With PBEsol, we obtain for BaCuSn2 [R-3m, no. 166] a Debye temperature derived from elastic moduli of 221.2 K.